Ni3W2Si (P63/mmc)
functional: r²SCAN+SOC
orbital moments (spins along c, Ni): 0.033 μB
orbital moments (spins along a, W): -0.015 μB
orbital moments (spins along a, Ni): 0.022 μB

Mg2TiIn3S8 (R-3m), neutral Mg vacancy, 28-atom cell
functional: LDA
theoretical widest gap near the Fermi level: 0.844 eV
theoretical gap between filled and empty levels: 0.844 eV

ordered Mg0.5Cd0.5SiAs2 (I-4), (100) facet
functional: r2SCAN
surface energy: 0.92 J/m2

CaSiTeO6 (P312)
functional: r2SCAN
energy above hull: 10 meV/atom
cohesive energy: 5.20 eV/atom
density: 4.55 g/cm³
formation energy with spin-orbit coupling: -2.299 eV/atom